Simulation summary

Task: estimate the DFT (PBEsol) result for Ga$_2$Rh$_3$Mn (space group P$\bar{3}$m1) (+−+− spin arrangement).
Answer: net moment 0.0 μB per atom

Q: What does r²SCAN+rVV10 give for SnKCs$_2$Br$_6$ (space group I4/m)?
A: The mean electron mass is 3.80 electron masses.

Task: estimate the r²SCAN+rVV10 result for CrPS$_4$ (space group P$\bar{1}$) (at T = 600 K).
Answer: frequency below which heat is carried (50%) 53 cm-1 and frequency below which heat is carried (90%) 198 cm-1

Q: What does r²SCAN+SOC give for RuTa$_5$ (space group P4/mmm)?
A: The density of states within about 0.2 eV of the Fermi level is 0.712 states/eV per atom.

Q: What does r²SCAN+U give for CrGaGeO$_6$ (space group P4$_2$nm)?
A: The electrons per atom (filled shells, Ge 4s) is 0.6, the band centre from the Fermi level (filled shells, Ge 4s) is -8.19 eV, the electrons per atom (filled shells, Ge 4p) is 0.9, the band centre from the Fermi level (filled shells, Ge 4p) is -5.23 eV, the electrons per atom (filled shells, O 2p) is 4.9 and the band centre from the Fermi level (filled shells, O 2p) is -3.28 eV.

Measurements on PdAs2 (Pa-3) find a density of 7.935 g/cm³ (pyrite, 298 K).
Q: What does r2SCAN meta-GGA give for PdAs2 (space group Pa-3)?
A: The density is 7.76 g/cm³, the energy above competing phases is -97 meV/atom, the cohesive energy is 3.62 eV/atom and the states at Fermi level is 0.15 per eV per atom.

Q: What does r²SCAN+rVV10 give for InY$_2$K$_3$S$_6$ (space group C2/m)?
A: The electron density of states mass is 2.2 m_e, the effective density of conduction states at 300 K is 8.3e+19 per cm³, the distance to the next conduction band is 0.90 eV, the hole mass is 1.5 m_e, the hole density of states mass is 2.4 m_e and the effective density of valence states at 300 K is 9.2e+19 per cm³.

Task: estimate the r²SCAN+rVV10 result for RbCs$_2$SeF (space group P4/mmm).
Answer: energy of formation -1.9 eV per atom

Q: What does r2SCAN meta-GGA give for Fe$_2$MgAs$_2$ (space group P$\bar{4}$m2)?
A: The density is 4.77 g/cm³, the energy above competing phases is 97 meV/atom and the cohesive energy is 3.58 eV/atom.

Q: What does r²SCAN shifted to the HSE06 gap give for SrNiIO6 (space group C2)?
A: The calculated onset above band gap is 0.12 eV, the onset of direct absorption at 10 per μm is 2.61 eV, the direct absorption at 589 nm is 0.00 per μm and the efficiency of an ideal solar cell 0.5 μm thick by direct absorption is 9.0 %.

Q: What does r2SCAN meta-GGA give for Na$_2$SbSO$_4$F$_3$ (space group Cmce)?
A: The nearest neighbours (S–O) is 1.47 Å, the nearest neighbours (Sb–F) is 1.98 Å, the nearest neighbours (Na–F) is 2.36 Å and the nearest neighbours (Na–O) is 2.37 Å.

Task: estimate the HISS result for a 2D form of Ti$_3$ZrTe$_8$.
Answer: electron affinity 4.8 eV